Crystal  Space group  System  Functional  Remark  Result
orthorhombic LaO3Y  Pnma  valence-band holes  r²SCAN + SOC  -  thermoelectric power at 600 K and a carrier density of 1e+18 cm⁻³ 808 uV/K; thermoelectric power at 600 K and a carrier density of 1e+19 cm⁻³ 609 uV/K; thermoelectric power at 600 K and a carrier density of 1e+20 cm⁻³ 411 uV/K; thermoelectric power at 600 K and a carrier density of 1e+21 cm⁻³ 214 uV/K
N2SeZr2  P6_3/mmc  n-type carriers  r²SCAN + SOC  The undoped crystal's own electrons and holes change the coefficient by 10 μV/K or more up to 10¹⁹ per cm³ at 900 K, and the second set's often at heavier doping and lower temperature too. Those values hang on the gap, and on giving electrons and holes the same relaxation time. r2SCAN usually makes a gap too narrow  thermoelectric power at 600 K and a carrier density of 1e+18 cm⁻³ -534 uV/K; thermoelectric power at 600 K and a carrier density of 1e+19 cm⁻³ -343 uV/K; thermoelectric power at 600 K and a carrier density of 1e+20 cm⁻³ -159 uV/K; thermoelectric power at 600 K and a carrier density of 1e+21 cm⁻³ -48 uV/K
ClO3SmTi  C2/m  valence-band holes  hybrid DFT (HSE06)  -  thermoelectric power at 600 K and a carrier density of 1e+18 cm⁻³ 818 uV/K; thermoelectric power at 600 K and a carrier density of 1e+19 cm⁻³ 619 uV/K; thermoelectric power at 600 K and a carrier density of 1e+20 cm⁻³ 421 uV/K; thermoelectric power at 600 K and a carrier density of 1e+21 cm⁻³ 223 uV/K
H7O9P3Rb2  P-1  n-type carriers  HSE06 + SOC  -  thermoelectric power at 600 K and a carrier density of 1e+18 cm⁻³ -658 uV/K; thermoelectric power at 600 K and a carrier density of 1e+19 cm⁻³ -460 uV/K; thermoelectric power at 600 K and a carrier density of 1e+20 cm⁻³ -264 uV/K; thermoelectric power at 600 K and a carrier density of 1e+21 cm⁻³ -74 uV/K
Ag2MgSe4Ti  I-4  valence-band holes  HSE06 + SOC  -  thermoelectric power at 600 K and a carrier density of 1e+18 cm⁻³ 714 uV/K; thermoelectric power at 600 K and a carrier density of 1e+19 cm⁻³ 516 uV/K; thermoelectric power at 600 K and a carrier density of 1e+20 cm⁻³ 321 uV/K; thermoelectric power at 600 K and a carrier density of 1e+21 cm⁻³ 144 uV/K
hexagonal H3LaO3  -  valence-band holes  r²SCAN + SOC  -  thermoelectric power at 600 K and a carrier density of 1e+18 cm⁻³ 638 uV/K; thermoelectric power at 600 K and a carrier density of 1e+19 cm⁻³ 440 uV/K; thermoelectric power at 600 K and a carrier density of 1e+20 cm⁻³ 249 uV/K; thermoelectric power at 600 K and a carrier density of 1e+21 cm⁻³ 104 uV/K
chalcopyrite AgInS2  -  valence-band holes  r²SCAN + SOC  The undoped crystal's own electrons and holes change the coefficient by 10 μV/K or more up to 10¹⁸ per cm³ at 900 K, and the second set's often at heavier doping and lower temperature too. Those values hang on the gap, and on giving electrons and holes the same relaxation time. r2SCAN usually makes a gap too narrow. HSE06 gives these bands a gap of 1.48 eV  thermoelectric power at 600 K and a carrier density of 1e+18 cm⁻³ 652 uV/K; thermoelectric power at 600 K and a carrier density of 1e+19 cm⁻³ 456 uV/K; thermoelectric power at 600 K and a carrier density of 1e+20 cm⁻³ 272 uV/K; thermoelectric power at 600 K and a carrier density of 1e+21 cm⁻³ 128 uV/K
AsCa4OP  I4mm  valence-band holes  HSE06 + SOC  -  thermoelectric power at 600 K and a carrier density of 1e+18 cm⁻³ 610 uV/K; thermoelectric power at 600 K and a carrier density of 1e+19 cm⁻³ 413 uV/K; thermoelectric power at 600 K and a carrier density of 1e+20 cm⁻³ 228 uV/K; thermoelectric power at 600 K and a carrier density of 1e+21 cm⁻³ 95 uV/K
B2H8LiRb  Cmc2_1  n-type carriers  HSE06 + SOC  -  thermoelectric power at 600 K and a carrier density of 1e+18 cm⁻³ -532 uV/K; thermoelectric power at 600 K and a carrier density of 1e+19 cm⁻³ -336 uV/K; thermoelectric power at 600 K and a carrier density of 1e+20 cm⁻³ -153 uV/K
Ca3O5Si  P6_3mc  valence-band holes  r²SCAN + SOC  -  thermoelectric power at 600 K and a carrier density of 1e+18 cm⁻³ 733 uV/K; thermoelectric power at 600 K and a carrier density of 1e+19 cm⁻³ 534 uV/K; thermoelectric power at 600 K and a carrier density of 1e+20 cm⁻³ 335 uV/K; thermoelectric power at 600 K and a carrier density of 1e+21 cm⁻³ 124 uV/K
LiRh2Si2  P4/mbm  electrons  r²SCAN + SOC  The undoped crystal's own electrons and holes change the coefficient by 10 μV/K or more up to 10²¹ per cm³ at 300 K, up to 10²¹ at 600 K and up to 10²¹ at 900 K, and the second set's often at heavier doping and lower temperature too. Those values, of which some even have their sign reversed, hang on the overlap, and on giving electrons and holes the same relaxation time. HSE06 gives these bands no gap  thermoelectric power at 600 K and a carrier density of 1e+18 cm⁻³ 5 uV/K; thermoelectric power at 600 K and a carrier density of 1e+19 cm⁻³ 5 uV/K; thermoelectric power at 600 K and a carrier density of 1e+20 cm⁻³ 5 uV/K; thermoelectric power at 600 K and a carrier density of 1e+21 cm⁻³ 2 uV/K
GeMgO3  P2_1/m  valence-band holes  r²SCAN + SOC  -  thermoelectric power at 600 K and a carrier density of 1e+18 cm⁻³ 850 uV/K; thermoelectric power at 600 K and a carrier density of 1e+19 cm⁻³ 652 uV/K; thermoelectric power at 600 K and a carrier density of 1e+20 cm⁻³ 454 uV/K; thermoelectric power at 600 K and a carrier density of 1e+21 cm⁻³ 258 uV/K
B4Ba5F2O12Zn2  C2/c  valence-band holes  HSE06 + SOC  The holes are so heavy that they may hop rather than move in bands, which the calculation assumes  thermoelectric power at 600 K and a carrier density of 1e+18 cm⁻³ 756 uV/K; thermoelectric power at 600 K and a carrier density of 1e+19 cm⁻³ 558 uV/K; thermoelectric power at 600 K and a carrier density of 1e+20 cm⁻³ 360 uV/K; thermoelectric power at 600 K and a carrier density of 1e+21 cm⁻³ 162 uV/K
B6CLi  Amm2  n-type carriers  HSE06 + SOC  -  thermoelectric power at 600 K and a carrier density of 1e+18 cm⁻³ -440 uV/K; thermoelectric power at 600 K and a carrier density of 1e+19 cm⁻³ -247 uV/K; thermoelectric power at 600 K and a carrier density of 1e+20 cm⁻³ -89 uV/K
BaCa3Si10O6N12  P1  holes  r²SCAN + SOC  -  thermoelectric power at 600 K and a carrier density of 1e+18 cm⁻³ 680 uV/K; thermoelectric power at 600 K and a carrier density of 1e+19 cm⁻³ 482 uV/K; thermoelectric power at 600 K and a carrier density of 1e+20 cm⁻³ 285 uV/K; thermoelectric power at 600 K and a carrier density of 1e+21 cm⁻³ 104 uV/K
B2Ir3Tm  P6/mmm  n-type carriers  r²SCAN + SOC  The undoped crystal's own electrons and holes change the coefficient by 10 μV/K or more up to 10²¹ per cm³ at 300 K, up to 10²¹ at 600 K and up to 10²¹ at 900 K, and the second set's often at heavier doping and lower temperature too. Those values hang on the overlap, and on giving electrons and holes the same relaxation time. r2SCAN can close a real gap. In the DFT code and without spin-orbit coupling, HSE06 gives these bands no gap  thermoelectric power at 600 K and a carrier density of 1e+18 cm⁻³ -21 uV/K; thermoelectric power at 600 K and a carrier density of 1e+19 cm⁻³ -21 uV/K; thermoelectric power at 600 K and a carrier density of 1e+20 cm⁻³ -21 uV/K; thermoelectric power at 600 K and a carrier density of 1e+21 cm⁻³ -21 uV/K